Calculations on Cs2CuAuBr6 [I4/mmm] with DFT (PBEsol) yield a volume of the unit cell of 624.5 Å³ and a number of formula units Z of 2.
With r2SCAN meta-GGA, we obtain for Pt5InSi [P4/mmm] a volume of the unit cell (Z = 1) of 111.2 Å³ and a volume per atom of 15.89 Å³.
Calculations on LaAlGeS5 [P21/c] with r2SCAN+rVV10 yield a volume of the unit cell of 766.4 Å³ and a number of atoms in the cell of 32.
With DFT (PBE), we obtain for wurtzite cadmium sulphide a volume of the unit cell of 105.3 Å³ and a number of formula units Z of 2.
Calculations on barium pernitride [C2/c] with GAM yield a volume of the unit cell (12 atoms) of 235.8 Å³.
With r2SCAN meta-GGA, we obtain for Mg3Pd2In [P4/mmm] a volume of the unit cell (Z = 1) of 107.5 Å³ and a volume per atom of 17.91 Å³.
Calculations on SrYAuSe2S [Cmcm] with r2SCAN meta-GGA yield a volume of the unit cell (24 atoms) of 584.9 Å³.
Calculations on vanadium diselenide [R3m] with HSE06+D3(BJ) yield a volume of the unit cell (hexagonal axes, Z = 3) of 168.2 Å³.
With PET-OMat-S (machine-learned potential), we obtain for InGaAlP3 [P3m1] a volume of the unit cell (6 atoms) of 135.9 Å³.
With PET-OMAD-S (machine-learned potential), we obtain for CuHg2GaSe2S2 [P1] a volume of the unit cell (Z = 1) of 184.6 Å³ and a volume per atom of 23.07 Å³.
With DFT (PBEsol), we obtain for B2 RuTi [Pm-3m] a volume of the unit cell (2 atoms) of 28.22 Å³.
Calculations on Sn3Ge3Si2 [Pmm2] with GFN1-xTB (tight binding) yield a volume of the unit cell of 213.9 Å³ and a number of formula units Z of 1.
Calculations on YCo2NiO6 [Cmcm] with PBE+U yield a volume of the unit cell of 461.2 Å³ and a number of formula units Z of 4.
With AM05, we obtain for Zn2SnTe2Se2 [P2] a volume of the unit cell of 197.1 Å³ and a number of formula units Z of 1.
With DFT (PBEsol), we obtain for Re3PtFe4 [Fmm2] a volume of the unit cell (32 atoms) of 390.8 Å³.
With DFT (PBEsol), we obtain for TaTiC [P3m1] a volume of the unit cell (3 atoms) of 39.37 Å³ and a volume per atom of 13.12 Å³.
Calculations on As3AlB2N6 [Amm2] with rev-vdW-DF2 yield a volume of the unit cell of 327.4 Å³ and a number of formula units Z of 2.
With r2SCAN+U, we obtain for Co2(SeO3)F2 [Pnma] a volume of the unit cell (Z = 4) of 389.4 Å³.
Calculations on LuYAl2O6 [R32] with DFT (PBE) yield a volume of the unit cell (hexagonal axes, 30 atoms) of 306.1 Å³.
Calculations on SnI3 [R-3] with HSE06+D3 yield a volume of the unit cell (hexagonal axes) of 1259 Å³ and a number of atoms in the cell of 24.
With r2SCAN meta-GGA, we obtain for CuTa3S6 [P6_322] a volume of the unit cell (Z = 2) of 356.0 Å³ and a volume per atom of 17.80 Å³.
With DFT (PBEsol), we obtain for ordered CdS0.5Te0.5 [R3m] a volume of the unit cell (hexagonal axes) of 700.5 Å³, a number of atoms in the cell of 24 and a volume per atom of 29.19 Å³.
Calculations on Pb2NbZrO6 [P4/mmm] with CHGNet 0.3.0 (machine-learned potential) yield a volume of the unit cell (Z = 1) of 144.1 Å³.
Calculations on YRuGeSi [P2_1/m] with r2SCAN meta-GGA yield a volume of the unit cell of 146.2 Å³, a number of atoms in the cell of 8 and a volume per atom of 18.27 Å³.
With r2SCAN meta-GGA, we obtain for Nb3GaC2 [P6_3/mmc] a volume of the unit cell (Z = 2) of 160.1 Å³.
Calculations on FeAl2Si [P63/mmc] with DFT (PBEsol) yield a volume of the unit cell of 105.0 Å³ and a number of atoms in the cell of 8.
Calculations on wallisite (TlPbCuAs2S5) with r2SCAN meta-GGA yield a volume of the unit cell of 483.4 Å³ and a number of atoms in the cell of 20.
Calculations on TiNi2Zn [P4/mmm] with r2SCAN meta-GGA yield a volume of the unit cell of 49.98 Å³ and a number of atoms in the cell of 4.
With DFT (PBE), we obtain for SnSi5C6 [Pm] a volume of the unit cell of 136.5 Å³, a number of atoms in the cell of 12 and a volume per atom of 11.38 Å³.
With r2SCAN+SOC, we obtain for PdNi2AgSn2 [Cmmm] a volume of the unit cell (12 atoms) of 213.8 Å³.
With DFT-LDA, we obtain for Cs2TeCl4Br2 [I4/mmm] a volume of the unit cell (Z = 2) of 538.4 Å³.
With PET-OMat-S (machine-learned potential), we obtain for FeCoSb4 [P2/m] a volume of the unit cell of 122.1 Å³, a number of formula units Z of 1 and a volume per atom of 20.36 Å³.